{"compound": "N1 O1 V1 Y1", "space_group": "P4/mmm, #123", "method": "PBEsol", "conventional cell volume (Z = 1) [Å³]": 47.68, "volume per atom [Å³]": 11.92}
{"compound": "Au1 Bi1 Te2", "space_group": "R-3m, #166", "method": "r²SCAN", "cell volume V (hexagonal axes, 12 atoms) [Å³]": 472.0}
{"compound": "Al1 Co1 Nb1 Rh1", "space_group": "F-43m, #216", "method": "r²SCAN", "cell volume V [Å³]": 227.5, "number of formula units Z": 4, "volume per atom [Å³]": 14.22}
{"compound": "Al3 Cr1 H4 O8", "space_group": "R3m, #160", "method": "r2SCAN+rVV10", "cell volume V (hexagonal axes) [Å³]": 384.0, "number of formula units Z": 3, "volume per atom [Å³]": 8.000}